Q: What does r2SCAN give for CsUO3 [Pm-3m]?
A: The magnetization M is 0.00 Bohr magnetons per atom.

Q: What does r2SCAN give for Zr₂N₂Se [P6₃/mmc, No. 194]?
A: The r2SCAN-BTE κl ∥ a at 300 K is 21.40 W/m·K, the lattice contribution to the thermal conductivity along b at 300 K (Boltzmann transport, r2SCAN meta-GGA) is 21.40 W/m·K, the c-axis phonon thermal conductivity κph at T = 300 K (Boltzmann transport equation, r²SCAN meta-GGA) is 12.28 W/m·K, the phonon mean free path at which the normalized cumulative κL reaches 0.5 (BTE with r2SCAN, T = 300 K) is 43.6 nm, the κL (avg., isotopically pure, 300 K, r2SCAN-BTE) is 20.33 W/m·K and the fractional four-phonon contribution to the inverse lifetime of heat-carrying phonons at 300 K from Boltzmann transport theory at the r2SCAN level is 4.6 %.

Q: What does r2SCAN with spin–orbit coupling give for Mg₄B₂S₆O₂₅ [P3̄, No. 147]?
A: The valence-band spin splitting is 0.00 meV, the valence-band spin-splitting constant is 0.00 eV Å, the magnitude of the conduction-band spin splitting is 0.00 meV and the k-linear conduction-band spin-splitting coefficient is 0.00 eV Å.

Q: What does r2SCAN+rVV10 give for PaCe₃K₄S₈ [R3̄m, No. 166]?
A: The heat of formation is -2.03 eV per atom.

Q: What does r2SCAN give for C15 Ni₂Lu?
A: The absorptive part of the interband relative permittivity at 0.5 eV is 66, the absorptive part of the interband relative permittivity at 0.75 eV is 83, the absorptive part of the interband relative permittivity at 1 eV is 40, the absorptive part of the interband relative permittivity at 1.25 eV is 32, the absorptive part of the interband relative permittivity at 1.5 eV is 33 and the absorptive part of the interband relative permittivity at 2 eV is 26.

Q: What does r2SCAN give for IrRhTiMg [F4̄3m, No. 216]?
A: The small-sphere absorption in water over the 400–700 nm range is 12 μm²/μm³ and the small-sphere absorption in water over the 700–1350 nm range is 4.4 μm²/μm³.

Task: estimate the r2SCAN+rVV10 result for C₁₀H₂₂O₄ [P2₁/c, No. 14].
Answer: linear pressure coefficient of Eg 227 meV/GPa, calculated bandgap volume deformation potential αV -3.68 eV and bulk modulus 16.2 GPa

Q: What does r2SCAN+U give for SnFeSbO₆ [P4₂nm, No. 102]?
A: The phonon free energy Fph(50 K) is 73 meV atom⁻¹, the phonon free energy Fph(100 K) is 72 meV atom⁻¹, the phonon free energy Fph(200 K) is 65 meV atom⁻¹, the phonon free energy Fph(298 K) is 51 meV atom⁻¹, the phonon free energy Fph(600 K) is -26 meV atom⁻¹ and the phonon free energy Fph(1000 K) is -184 meV atom⁻¹.

Q: What does PBEsol give for Ag₃Mg₄Ge [R3̄m, No. 166]?
A: The C33 is 121.6 GPa, the C44 is 20.99 GPa, the Voigt-Reuss-Hill Poisson ratio ν_VRH is 0.354, the aggregate compressional wave velocity VP is 4.131 km/s, the speed of sound (shear waves, polycrystal) is 1.962 km/s and the θD^el is 250.9 K.

Q: What does MACE-MPA-0 (machine-learned potential) give for Rh₄Fe₁₆Mo₃Cr [P4̄3m, No. 215]?
A: The B0 is 206 GPa.

Task: estimate the r2SCAN result for ordered MgS₀.₂₅Se₀.₇₅ [R3m, No. 160].
Answer: heat of formation -1.51 eV per atom

Q: What does r2SCAN give for strontium trisulfide [P4̄2₁m, No. 113]?
A: The heat of formation is -1.19 eV per atom.

Q: What does r2SCAN give for the 119Sn Mössbauer spectrum of Sc3Sn [P63/mmc]?
A: The isomer shift at Sn nuclei (CaSnO₃ or SnO₂ standard) is 1.56 mm/s, the Mössbauer quadrupole splitting of tin is 0.01 mm/s, the principal EFG component Vzz at the Sn site is -0.151 ×10²¹ V/m² and the EFG asymmetry parameter η at the Sn site is 0.00.

Task: estimate the r2SCAN result for Sn₄Ag₃Ca₂ [Fmmm, No. 69].
Answer: orbital-resolved DOS at EF for Ca 3d (eV⁻¹ per Ca atom) 0.43, orbital-resolved DOS at EF for Ag 4d (eV⁻¹ per Ag atom) 0.046, orbital-resolved DOS at EF for Sn 5s (eV⁻¹ per Sn atom) 0.058 and orbital-resolved DOS at EF for Sn 5p (eV⁻¹ per Sn atom) 0.41

Task: estimate the HSE06 result for IrCuKBr₆ [C2, No. 5].
Answer: largest sphere-integrated Cu moment magnitude 0.60 Bohr magnetons

Q: What does r2SCAN give for Pt₂Y₃ [P3̄m1, No. 164]?
A: The density of states at the Fermi level is 0.46 per eV per atom.